Calculated properties

Calculations on Hf1 K1 N4 Sr1 Ta1 (P4/nmm) with r²SCAN yield a volume of the unit cell of 269.0 Å³ and a number of formula units Z of 2.
With SevenNet-0 (machine-learned potential), we obtain for La1 Nb1 Se4 (C2/c) a volume of the unit cell (24 atoms) of 656.8 Å³.
With rigid-ion Morse (force field), we obtain for O2 Si1 (I4̄2d) (remark: doubtful) a volume of the unit cell (12 atoms) of 204.2 Å³.
With rev-vdW-DF2, we obtain for Mo1 S1 Se3 Sn1 (P3m1) a volume of the unit cell (6 atoms) of 133.1 Å³.
With HSEsol, we obtain for cubic Si₃N₄ a volume of the unit cell (56 atoms) of 453.6 Å³.
With r²SCAN, we obtain for As2 Au3 K3 (R3̄m) a volume of the unit cell (hexagonal axes, 24 atoms) of 665.4 Å³.
With r²SCAN, we obtain for Co1 Nb5 Ni5 Ti1 (Imm2) a volume of the unit cell of 335.6 Å³ and a number of atoms in the cell of 24.
Calculations on Rh1 Sc1 Te1 (F4̄3m) with r²SCAN yield a volume of the unit cell (12 atoms) of 247.2 Å³ and a volume per atom of 20.60 Å³.
With GGA-PBE, we obtain for MgAl (Pm-3m) a volume of the unit cell of 38.83 Å³ and a number of atoms in the cell of 2.
With r²SCAN+rVV10, we obtain for Te2 Y3 Zn1 (Immm) a volume of the unit cell (Z = 2) of 332.9 Å³ and a volume per atom of 27.74 Å³.
With GGA-PBEsol, we obtain for Eu2 H6 Ru1 (Fm3̄m) a volume of the unit cell of 395.6 Å³ and a number of atoms in the cell of 36.
Calculations on CdHg4S4Se (R3m) with PBEsol+D3(BJ) yield a volume of the unit cell (hexagonal axes) of 772.2 Å³ and a number of formula units Z of 3.
Calculations on hcp Cd (P6₃/mmc) with GGA-PBEsol yield a volume of the unit cell (2 atoms) of 41.79 Å³.
Calculations on H2 Hf1 O6 Te1 (Cm) with r²SCAN+D4 yield a volume of the unit cell of 228.6 Å³ and a number of atoms in the cell of 20.
With r²SCAN+rVV10, we obtain for dimer-phase Cs₃Sb₂I₉ a volume of the unit cell (28 atoms) of 1252 Å³ and a volume per atom of 44.73 Å³.
Calculations on Ca1 Ge1 O5 Zr1 (C2/c) with GGA-PBEsol yield a volume of the unit cell (32 atoms) of 425.6 Å³.
With r²SCAN+rVV10, we obtain for Ba2LaAg5S6 (C2/m) a volume of the unit cell (28 atoms) of 657.7 Å³ and a volume per atom of 23.49 Å³.
Calculations on C1 Ge6 Si5 (P3m1) with DFT-LDA yield a volume of the unit cell of 233.6 Å³ and a number of formula units Z of 1.
Calculations on Au1 Cu1 Sn6 (R3̄) with SG4 yield a volume of the unit cell (hexagonal axes, 24 atoms) of 567.0 Å³ and a volume per atom of 23.62 Å³.
Calculations on Se6 Sn1 Ta1 Ti1 (P3m1) with r²SCAN+rVV10 yield a volume of the unit cell (9 atoms) of 211.7 Å³.
With r²SCAN, we obtain for Al1 B2 Ga3 N6 (Cm) a volume of the unit cell (24 atoms) of 224.2 Å³ and a volume per atom of 9.343 Å³.
With r²SCAN+rVV10, we obtain for Cl4 Mn1 (P2/c) a volume of the unit cell of 226.9 Å³ and a number of formula units Z of 2.
With MEAM (force field), we obtain for Ca1 Mg1 (Imma) a volume of the unit cell of 502.6 Å³ and a number of atoms in the cell of 16.
With HSE, we obtain for Al3 Au1 Cu2 Sc2 Zr1 (Amm2) a volume of the unit cell (Z = 2) of 313.6 Å³.